Computed values

Within r2SCAN+rVV10, Ba5O4 in I4/m is found to have a cell volume V (18 atoms) of 430.2 Å³.
Within PET-MAD-S 1.6 (machine-learned potential), SnCa2P2 in Cmc21 is found to have a volume of the conventional unit cell of 489.5 Å³, a number of atoms in the cell of 20 and a volume per atom of 24.47 Å³.
Ag2MnGeS4 in I-4 was studied in HISS, where its unit cell volume (Z = 2) equals 357.6 Å³.
Within PET-MAD-S 1.6+D3(BJ) (machine-learned potential), C4OS5 in Pc is found to have a volume of the unit cell (Z = 2) of 361.8 Å³.